First-principles data

* Ga4CdSb4S in No. 160, temperature: 900, doping: 19: DFT (r2SCAN) Fermi surface complexity factor at an electron concentration of 10¹⁹ cm⁻³ and 900 K 0.9, n-type power factor anisotropy at 900 K (best-axis peak over worst-axis value at the same doping) 1.6, complexity factor at 900 K under 10¹⁹ cm⁻³ hole doping 0.6, p-type power factor anisotropy at 900 K (best-axis peak over worst-axis value at the same doping) 5.3, two-signed thermoelectric power at T = 900 K -61 μV/K